orthorhombic Ba3Pt4As4 (Immm, No. 71), (0 1 5) facet; DFT-r2SCAN; work function 3.64 eV
hexagonal Mg3PtAl3Ge2 (P-62m, No. 189), (10-10) facet, 17.5 Å film; v2-sregTM; work function 3.95 eV
tetragonal RhCu8 (I4/mmm, No. 139), (1 1 0) facet; DFT-PBEsol; work function 4.69 eV
T2-phase Ta5GeB2, (1 1 0) facet, terminated by 2 Ta over Ta2Ge2; DFT-r2SCAN; work function 4.07 eV
NbWMo, film, in (110) orientation,, about 8 Å thick ({10-10} on the underlying hexagonal axes); DFT (LDA); work function 4.27 eV
orthorhombic MnFe2B4 (Immm, No. 71), (1 1 4) facet; DFT-PBEsol; work function 4.97 eV
rhombohedral Nd3Pt2 (R-3, No. 148), (0001) facet; r2SCAN+rVV10; work function 3.16 eV
TiNiSi-type YPdAl, (0 0 1) facet, 15.3 Å film; MS1; work function 3.18 eV
orthorhombic CoPSe (Pbca, No. 61), (0 0 1) facet, 5.5 Å film; WC; work function 4.77 eV
CaIn2Ir4Ge4, (001) film, about 13 Å thick (on the ordered crystal's own axes), with Si for the outermost Ge; DFT-PBEsol; work function 4.92 eV
orthorhombic Pt4Sn (Imma, No. 74), (0 0 1) facet, 22.0 Å film; DFT-PBEsol; work function 4.98 eV
millerite (NiS) (R3m, No. 160), (02-21) facet, terminated by S over 2 Ni; DFT-r2SCAN; work function 5.27 eV
cubic UV2Al20 (Fd-3m, No. 227), (1 0 0) facet, terminated by U (out of UAl4) over 4 Al; DFT-r2SCAN; work function 3.68 eV
C14 ReBe2, (10-11) facet, terminated by Re over 2 Be; DFT-r2SCAN; work function 4.50 eV
Ti2CoPd (P4/mmm), (100) surface, ending in CoPd over 2 Ti; DFT-r2SCAN; work function 4.49 eV
orthorhombic V (Pmma, No. 51), (2 1 0) facet, terminated by V over V; DFT-r2SCAN; work function 4.83 eV; vs lab value: V (bcc, Im-3m): work function 4.11 eV (photoelectric)
orthorhombic HfMoSi (Pnma, No. 62), (2 1 0) facet; r2SCAN+rVV10; work function 4.50 eV
trigonal Mg2Pd3Sn (P-3m1, No. 164), (0001) facet, terminated by a half layer of Sn over Pd; DFT-r2SCAN; work function 4.66 eV
orthorhombic Ga4BiAs3 (Amm2, No. 38), (0 1 1) facet, terminated by BiAs over 2 Ga; r2SCAN+rVV10; work function 5.60 eV
tetragonal CaMn2Ge2 (I4/mmm, No. 139), (1 0 5) facet; DFT-r2SCAN; work function 3.59 eV
monoclinic YSc3O (P21/c, No. 14), (1 0 -1) facet, terminated by YSc2O over Sc; DFT-r2SCAN; work function 3.00 eV
orthorhombic CoSbTe (Pmn21, No. 31), (1 1 0) facet, no spin; DFT-r2SCAN; work function 4.67 eV
cubic Ca3Ir4Si4 (I-43m, No. 217), (1 0 0) facet, terminated by 2 Ir over 2 Si; DFT-r2SCAN; work function 4.94 eV
tetragonal Ta4SiB (P4/mcc, No. 124), (2 2 1) facet; DFT-r2SCAN; work function 4.13 eV
tetragonal Rb3O4F (I4/mmm, No. 139), (1 0 0) facet, 10.1 Å film; HSEsol; work function 4.12 eV
VB2, (10-11) film, about 8 Å thick, with Ti for the outermost V; DFT-HSE06; work function 4.35 eV
hexagonal NbTe2 (P-6m2, No. 187), nanosheet, 1 layer; r2SCAN+D3(BJ); work function 5.15 eV
tetragonal SrAg2Sn2 (I4/mmm, No. 139), (1 0 3) facet; DFT-r2SCAN; work function 3.84 eV
tetragonal Y4RuPt3 (P4/mmm, No. 123), (1 1 0) facet, 4.8 Å film; DFT-HSE06; work function 2.93 eV
orthorhombic Sm2CrNiSi4 (Pmmn, No. 59), (0 1 3) facet; DFT-r2SCAN; work function 4.37 eV
tetragonal Pr2PdGa7 (P-4m2, No. 115), (1 1 2) facet; DFT-PBEsol; work function 4.00 eV
Mo2PtC (P-3m1), (10-10) surface, 5.0 Å film; HSE12s; work function 4.31 eV